Simulation summary

Within HSE06 hybrid DFT, NbNaN2 (R-3m) is found to have a unit cell volume (hexagonal axes) of 141.8 Å³, a number of formula units Z of 3 and a volume per atom of 11.82 Å³.

Co2ThB2 (Fddd) was studied in r2SCAN meta-GGA, where its unit cell volume (40 atoms) equals 502.0 Å³.

Within r2SCAN0, ordered Na0.25Li0.75Cl (Pm-3m) is found to have a unit cell volume of 145.2 Å³ and a number of atoms in the cell of 8.

Within r2SCAN meta-GGA, Ra2LaPaO6 (C2/m) is found to have a volume of the unit cell (20 atoms) of 370.0 Å³.

Within CHGNet 0.3.0 (machine-learned potential), ScInAl2As4 (P4/mmm) is found to have a cell volume V of 169.3 Å³ and a number of formula units Z of 1.

Within GGA-PBE, TiZr2HfO8 (Pm) is found to have a volume of the unit cell (12 atoms) of 242.9 Å³ and a volume per atom of 20.24 Å³.

Within r2SCAN meta-GGA, Sc2YO4 (Pm) is found to have a volume of the conventional unit cell (Z = 4) of 324.5 Å³.

Within BLYP, RhY (P21/m) is found to have a unit cell volume (Z = 2) of 89.40 Å³ and a volume per atom of 22.35 Å³.

V3Al (Pm-3n) was studied in HISS (remark: doubtful), where its unit cell volume (8 atoms) equals 108.7 Å³ and its volume per atom equals 13.58 Å³.

Within GFN1-xTB (tight binding), InTi4O3 (P63/mmc) (remark: doubtful: it relaxed to a cell whose proportions differ from the given one's by over 8%) is found to have a volume of the conventional unit cell (Z = 2) of 160.0 Å³ and a volume per atom of 10.00 Å³.

InZn2 (Pmmn) was studied in GGA-PBEsol, where its unit cell volume (6 atoms) equals 111.4 Å³.

Mn2Sr2BaSi4O14 (C2) was studied in MACE-MPA-0 (machine-learned potential), where its volume of the conventional unit cell (46 atoms) equals 612.7 Å³.

RhPbRbF6 (F-43m) was studied in WC, where its unit cell volume equals 524.7 Å³ and its number of atoms in the cell equals 36.

SnSrLi2S4 (I-42m) was studied in GGA-PBEsol, where its volume of the unit cell equals 346.2 Å³, its number of atoms in the cell equals 16 and its volume per atom equals 21.64 Å³.

Fe3O5 (P-1) was studied in r2SCAN+U, where its volume of the unit cell equals 161.3 Å³ and its number of formula units Z equals 2.

Within r2SCAN meta-GGA, Co3Si (P63/mmc) is found to have a cell volume V (8 atoms) of 84.56 Å³.

Al3BN3P (Cm) was studied in mBEEF, where its conventional cell volume equals 178.7 Å³, its number of formula units Z equals 2 and its volume per atom equals 11.17 Å³.

Within MACE-MPA-0 (machine-learned potential), Cu2LaSrSb2 (P-3m1) is found to have a cell volume V (6 atoms) of 153.6 Å³ and a volume per atom of 25.60 Å³.

SnRb2TeO6 (P-31c) was studied in r2SCAN+rVV10, where its conventional cell volume equals 327.4 Å³ and its number of atoms in the cell equals 20.

Within r2SCAN meta-GGA, CuBr (P4/nmm) is found to have a volume of the conventional unit cell (Z = 2) of 91.12 Å³.

Within PET-OMAD-S (machine-learned potential), Mo3IrCuAl3 (P3m1) is found to have a cell volume V (8 atoms) of 123.1 Å³.

Within r2SCAN meta-GGA, Mo3AlO6 (P-62m) is found to have a unit cell volume of 107.4 Å³ and a number of atoms in the cell of 10.

ScYTe2 (R-3m) was studied in GGA-PBEsol, where its unit cell volume (hexagonal axes) equals 315.4 Å³, its number of atoms in the cell equals 12 and its volume per atom equals 26.28 Å³.

Within PET-OMat-S (machine-learned potential), Cu2MnCl4 (I-4) is found to have a cell volume V (14 atoms) of 320.5 Å³.

Sc2LuF9 (R-3) was studied in GGA-PBEsol, where its cell volume (hexagonal axes) equals 452.8 Å³ and its number of formula units Z equals 3.

Within vdW-DF3-opt1, V3Ta3Se4 (Amm2) is found to have a conventional cell volume of 353.8 Å³ and a number of atoms in the cell of 20.

Al3Ag4 (Immm) was studied in HISS, where its unit cell volume equals 231.7 Å³, its number of formula units Z equals 2 and its volume per atom equals 16.55 Å³.

YLaMg (I4mm) was studied in GGA-PBEsol, where its unit cell volume (24 atoms) equals 709.3 Å³.

Within MACE-MPA-0 (machine-learned potential), MnFe2 (P-3m1) is found to have a unit-cell volume of 33.22 Å³ and a number of atoms in the cell of 3.

Within PET-OMat-S (machine-learned potential), trirutile Fe2TeO6 (remark: not the ground state) is found to have a cell volume of 201.8 Å³ and a number of formula units Z of 2.

Sc3LaTe6 (P21/m) was studied in r2SCAN+rVV10, where its cell volume V (20 atoms) equals 599.2 Å³ and its volume per atom equals 29.96 Å³.

γ-In2Se3 was studied in r2SCAN+rVV10, where its cell volume equals 866.4 Å³, its number of formula units Z equals 6 and its volume per atom equals 28.88 Å³.